{"formula": "K5CuSb2", "sg": "R-3m", "xc": "HSEsol", "volume of the conventional unit cell (hexagonal axes) [Å³]": 839.5, "number of formula units Z": 3, "volume per atom [Å³]": 34.98}
{"formula": "Mg2SnHgSe4", "sg": "C2/m", "xc": "WC", "unit cell volume [Å³]": 367.7, "number of atoms in the cell": 16, "volume per atom [Å³]": 22.98}
{"formula": "ScPd4ZnGa2", "sg": "P4/mmm", "xc": "HSE06", "volume of the conventional unit cell (8 atoms) [Å³]": 121.6}
{"formula": "Sc5Te4", "sg": "I4/m", "xc": "r2SCAN", "cell volume V (Z = 2) [Å³]": 490.3}
{"formula": "Mo4SeTe7", "sg": "Cm", "xc": "rVV10", "volume of the unit cell (24 atoms) [Å³]": 623.3}
{"formula": "BaCaHf2O6", "sg": "P4/mmm", "xc": "MACE-MPA-0+D3(BJ) (machine-learned potential)", "cell volume V [Å³]": 141.1, "number of formula units Z": 1}
{"formula": "beta-Li3N", "sg": "P63/mmc", "xc": "PBE", "unit cell volume [Å³]": 70.83, "number of atoms in the cell": 8}
{"formula": "Co2S", "sg": "Cmcm", "xc": "vdW-DF2", "unit cell volume (Z = 4) [Å³]": 185.6}
{"formula": "Hf2Cl4IBr3", "sg": "P1", "xc": "HSE06+D3", "volume of the unit cell [Å³]": 333.6, "number of atoms in the cell": 10}
{"formula": "hcp Ru", "sg": "P63/mmc", "xc": "r2SCAN", "unit-cell volume [Å³]": 27.09, "number of atoms in the cell": 2, "volume per atom [Å³]": 13.55}
{"formula": "GaN", "xc": "WC", "conventional cell volume (Z = 2) [Å³]": 45.64, "volume per atom [Å³]": 11.41}
{"formula": "PdCu6Sn", "sg": "P-6m2", "xc": "r2SCAN", "volume of the conventional unit cell (Z = 1) [Å³]": 105.0}
{"formula": "stibiotantalite (TaSbO4)", "xc": "HSE06", "unit cell volume (24 atoms) [Å³]": 327.8}
{"formula": "YInGaAlSb4", "sg": "Pm", "xc": "PBEsol", "unit cell volume [Å³]": 264.7, "number of atoms in the cell": 8}
{"formula": "Ta3NbNi2Si4", "sg": "Cm", "xc": "PBEsol", "volume of the conventional unit cell [Å³]": 277.3, "number of formula units Z": 2, "volume per atom [Å³]": 13.87}
{"formula": "CaCuS2", "sg": "P4/mmm", "xc": "LDA", "volume of the unit cell [Å³]": 74.87, "number of atoms in the cell": 4, "volume per atom [Å³]": 18.72}